Computed values

According to DFT (r2SCAN), Hf5Al2C3 (space group R-3m) has an entropy of lattice vibrations at 50 K of 18 J/(mol K), an entropy of lattice vibrations at 100 K of 73 J/(mol K), an entropy of lattice vibrations at 200 K of 174 J/(mol K), an entropy of lattice vibrations at 298 K of 250 J/(mol K), an entropy of lattice vibrations at 600 K of 405 J/(mol K) and an entropy of lattice vibrations at 1000 K of 528 J/(mol K).
At the DFT (r2SCAN) level, scandium gold sulfide (Sc₄AuS₂) (space group Cmcm) shows an E_hull of 12 meV/atom, an atomization energy per atom of 5.14 eV per atom, a total density of states (TDOS) at EF of 0.43 per eV per atom, a Sommerfeld constant without mass enhancement of 7.14 mJ/(mol K²), a density of 5.30 g/cm3 and an E_form (SOC) of -1.522 eV per atom.
According to DFT (r2SCAN), the Sr-Rh-Ga compound SrRh₂Ga₉ (space group P6/mmm) has an E_hull of 37 meV/atom, an atomization energy per atom of 3.64 eV per atom, a total density of states (TDOS) at EF of 0.14 per eV per atom, a Sommerfeld constant without mass enhancement of 4.0 mJ/(mol K²) and a density of 6.90 g/cm3.
According to PBEsol+DMFT, Se₂SnTe₂Ti (space group P2/m) has a Sommerfeld constant of 4.482 mJ/(mol K²).
At the DFT (r2SCAN) level, orthorhombic LaScO3 (space group Pnma) shows an entropy of lattice vibrations at 50 K of 7.0 J/(mol K), an entropy of lattice vibrations at 100 K of 26.5 J/(mol K), an entropy of lattice vibrations at 200 K of 70.0 J/(mol K), an entropy of lattice vibrations at 298 K of 107.0 J/(mol K), an entropy of lattice vibrations at 600 K of 185.0 J/(mol K) and an entropy of lattice vibrations at 1000 K of 246.0 J/(mol K).
At the DFT (r2SCAN) level, Sc8RuIr2 (space group C2/m) shows an E_hull of 41 meV/atom, an atomization energy per atom of 5.40 eV per atom, a total density of states (TDOS) at EF of 1.06 per eV per atom, a Sommerfeld constant without mass enhancement of 27.5 mJ/(mol K²), a density of 6.32 g/cm3 and an E_form (SOC) of -0.610 eV per atom.
At the DFT (r2SCAN) level, the Y-Au-Al compound Y₂Au₆Al (space group P-3m1) shows an E_hull of 57 meV/atom, an atomization energy per atom of 4.30 eV per atom, a total density of states (TDOS) at EF of 0.37 per eV per atom, a Sommerfeld constant without mass enhancement of 7.83 mJ/(mol K²), a density of 12.79 g/cm3 and an E_form (SOC) of -0.714 eV per atom.
According to r2SCAN+DMFT at 600 K with a fixed double counting, the Nd-Ni-Cd compound NdNi₂Cd₂₀ (space group Fd-3m) (remark: 4f levels left out) has a relative DMFT spectral weight of the magnetic ions at the poorer gap edge (taken as 0 for no gap or a gap set by a wide band) of 0.00 % and an electronic heat capacity coefficient by DMFT of 19.8 mJ/(mol K²).
According to DFT (r2SCAN), the Mg-Rh compound Mg₃Rh (space group P6₃/mmc) has an E_hull of 23 meV/atom, an atomization energy per atom of 2.96 eV per atom, a total density of states (TDOS) at EF of 0.37 per eV per atom, a Sommerfeld constant without mass enhancement of 3.48 mJ/(mol K²) and a density of 3.92 g/cm3.
At the r2SCAN, harmonic level, Ga₂GeTe (space group I-42d) shows an ω_upper/ω_lower of the lowest phonon gap (r2SCAN, 1 if none) of 1, an E_ZPE (r2SCAN) of 28.1 meV/atom and a S_vib(298 K, r2SCAN) of 148.8 J/(mol K).
According to r2SCAN+rVV10, BiAsTeSe2 (space group R3m) has a constant-volume heat capacity (Cv, 50 K) of 64.0 J/(mol K), a constant-volume heat capacity (Cv, 100 K) of 101.5 J/(mol K), a constant-volume heat capacity (Cv, 200 K) of 118.0 J/(mol K), a constant-volume heat capacity (Cv, 298 K) of 121.5 J/(mol K), a constant-volume heat capacity (Cv, 600 K) of 124.0 J/(mol K) and a constant-volume heat capacity (Cv, 1000 K) of 124.5 J/(mol K).
At the DFT (r2SCAN) level, Cu3Sn with Ag on 6 of 30 Cu sites and In on 4 of 10 Sn sites shows a ΔV/V on formation from the elements of -8.01 %, an enthalpy of formation from the elements of 0.0121 eV/atom and a ΔE vs. competing phases of 0.045 eV/atom.
At the PBEsol+DMFT level, CrPt2 (space group I4/mmm) shows a Sommerfeld constant of 14.643 mJ/(mol K²).
At the PBEsol+DMFT level, the (101) surface of RhCo (space group I41/amd) (13.0 Å film) shows a Sommerfeld constant of 27.12 mJ/(mol K²).
At the DFT (r2SCAN) level, the Hf-Ni-Zn compound Hf₂Ni₉Zn (space group P4/mmm) shows an E_hull of 18 meV/atom, an atomization energy per atom of 5.03 eV per atom, a total density of states (TDOS) at EF of 0.42 per eV per atom, a Sommerfeld constant without mass enhancement of 11.8 mJ/(mol K²), a density of 10.9 g/cm3 and an E_form (SOC) of -0.363 eV per atom.
At the DFT (r2SCAN) level, hafnium boride (HfB) (space group Cmcm) shows an E_hull of 25 meV/atom, an atomization energy per atom of 7.05 eV per atom, a total density of states (TDOS) at EF of 0.39 per eV per atom, a Sommerfeld constant without mass enhancement of 1.86 mJ/(mol K²), a density of 12.18 g/cm3 and an E_form (SOC) of -0.780 eV per atom. Measurements on HfB (phase not stated) find a density of 12.8 g/cm³ and a formation enthalpy of -47 kcal/mol (298 K).
At the DFT (r2SCAN) level, ordered Mg₂.₇₅Zn₂.₂₅Ag (space group Cmmm) shows an E_hull of 88 meV/atom, an atomization energy per atom of 1.90 eV per atom, a total density of states (TDOS) at EF of 0.28 per eV per atom, a Sommerfeld constant without mass enhancement of 3.96 mJ/(mol K²) and a density of 5.05 g/cm3.
According to DFT (r2SCAN), the Pd-In compound PdIn₄ (space group I4/mmm) has an atomization energy per atom of 3.00 eV per atom, a total density of states (TDOS) at EF of 0.43 per eV per atom, a Sommerfeld constant without mass enhancement of 5.10 mJ/(mol K²) and a density of 7.65 g/cm3.
At the r2SCAN+U level, barium cobalt ruthenium oxide (Ba₂CoRuO₆) (space group I4/mmm) shows an E_hull of 38 meV/atom, a total density of states (TDOS) at EF of 0.34 per eV per atom, a Sommerfeld constant without mass enhancement of 8.1 mJ/(mol K²) and a density of 6.79 g/cm3.
At the DFT (r2SCAN) level, the Fe-Co-Pt compound FeCoPt₂ (space group Pmm2) shows an E_hull of 45 meV/atom, an atomization energy per atom of 5.44 eV per atom, a total density of states (TDOS) at EF of 0.45 per eV per atom, a Sommerfeld constant without mass enhancement of 4.24 mJ/(mol K²), a density of 15.39 g/cm3 and an E_form (SOC) of -0.235 eV per atom.
At the r2SCAN+U level, magnesium nickel oxide (Mg₂Ni₃O₈) (space group C2/m) shows a constant-volume heat capacity (Cv, 50 K) of 13 J/(mol K), a constant-volume heat capacity (Cv, 100 K) of 56 J/(mol K), a constant-volume heat capacity (Cv, 200 K) of 156 J/(mol K), a constant-volume heat capacity (Cv, 298 K) of 222 J/(mol K), a constant-volume heat capacity (Cv, 600 K) of 292 J/(mol K) and a constant-volume heat capacity (Cv, 1000 K) of 312 J/(mol K).
At the DFT (r2SCAN) level, MoO3 (space group Pna21) shows a constant-volume heat capacity (Cv, 50 K) of 10.8 J/(mol K), a constant-volume heat capacity (Cv, 100 K) of 30.4 J/(mol K), a constant-volume heat capacity (Cv, 200 K) of 57.6 J/(mol K), a constant-volume heat capacity (Cv, 298 K) of 72.0 J/(mol K), a constant-volume heat capacity (Cv, 600 K) of 90.0 J/(mol K) and a constant-volume heat capacity (Cv, 1000 K) of 96.0 J/(mol K). Experiment gives MoO3 (orthorhombic, Pnma) a heat capacity of 75 J/(mol K) (298 K).
At the DFT (r2SCAN) level, ordered RhIn₀.₅Ga₀.₅ (space group P4/mmm) shows an E_hull of 9 meV/atom, an atomization energy per atom of 4.65 eV per atom, a total density of states (TDOS) at EF of 0.30 per eV per atom, a Sommerfeld constant without mass enhancement of 1.44 mJ/(mol K²) and a density of 10.81 g/cm3.
According to DFT (r2SCAN), calcium magnesium tantalum oxide (Ca₂MgTaO₆) (space group P2₁/c) has an E_hull of 105 meV/atom, an atomization energy per atom of 6.09 eV per atom, a total density of states (TDOS) at EF of 0.59 per eV per atom, a Sommerfeld constant without mass enhancement of 13.9 mJ/(mol K²), a density of 5.30 g/cm3 and an E_form (SOC) of -2.997 eV per atom.
According to DFT (r2SCAN), AsFSrZn (space group P4/nmm) has a constant-volume heat capacity (Cv, 50 K) of 29.6 J/(mol K), a constant-volume heat capacity (Cv, 100 K) of 64.0 J/(mol K), a constant-volume heat capacity (Cv, 200 K) of 87.6 J/(mol K), a constant-volume heat capacity (Cv, 298 K) of 94.0 J/(mol K), a constant-volume heat capacity (Cv, 600 K) of 98.4 J/(mol K) and a constant-volume heat capacity (Cv, 1000 K) of 99.2 J/(mol K).
According to r2SCAN+U, sodium thallium copper fluoride (NaTl₂CuF₈) (space group P-1) has an E_hull of 72 meV/atom, a total density of states (TDOS) at EF of 0.11 per eV per atom, a Sommerfeld constant without mass enhancement of 3.1 mJ/(mol K²), a density of 6.49 g/cm3 and an E_form (SOC) of -2.076 eV per atom.
At the DFT (r2SCAN) level, the Ca-Au compound Ca₂Au₃ (space group P4/mbm) shows an E_hull of 30 meV/atom, an atomization energy per atom of 3.67 eV per atom, a total density of states (TDOS) at EF of 0.33 per eV per atom, a Sommerfeld constant without mass enhancement of 3.85 mJ/(mol K²), a density of 9.61 g/cm3 and an E_form (SOC) of -0.773 eV per atom.
At the r2SCAN+rVV10 level, mercury cadmium sulfide (HgCd₂S₃) (space group Cmc2₁) shows an entropy of lattice vibrations at 50 K of 51.6 J/(mol K), an entropy of lattice vibrations at 100 K of 103.2 J/(mol K), an entropy of lattice vibrations at 200 K of 181.2 J/(mol K), an entropy of lattice vibrations at 298 K of 234.6 J/(mol K), an entropy of lattice vibrations at 600 K of 335.4 J/(mol K) and an entropy of lattice vibrations at 1000 K of 411.0 J/(mol K).
According to DFT (r2SCAN), indium gallium aluminum phosphide (In₂GaAl₂P₅) (space group I-4m2) has a lowest zone-centre optic mode frequency (negative when imaginary) of 60.61 cm^-1, a directionally averaged linear coefficient of thermal expansion (CTE) at 300 K of 3.795 ×10⁻⁶ K⁻¹, a mode-averaged Grüneisen parameter at T = 300 K of 0.573, a Cp (300 K) of 216.4 J/(mol K) and a 298.15 K entropy of 265.3 J/(mol K).
At the DFT (r2SCAN) level, the Mg-Ag-Zn compound Mg₂Ag₃Zn (space group Cmmm) shows an E_hull of 11 meV/atom, an atomization energy per atom of 2.40 eV per atom, a total density of states (TDOS) at EF of 0.23 per eV per atom, a Sommerfeld constant without mass enhancement of 3.24 mJ/(mol K²) and a density of 7.07 g/cm3.
According to DFT (r2SCAN), gadolinium bismuth oxide (Gd₂Bi₂O₇) (space group Fd-3m) has an E_hull of 117 meV/atom, an atomization energy per atom of 5.18 eV per atom, a total density of states (TDOS) at EF of 0.49 per eV per atom, a Sommerfeld constant without mass enhancement of 12.8 mJ/(mol K²), a density of 8.65 g/cm3 and an E_form (SOC) of -2.135 eV per atom.
According to PBEsol+DMFT, titanium iron aluminum oxide (Ti₄FeAl₂O) (space group P-3m1) has a Sommerfeld constant of 18.456 mJ/(mol K²).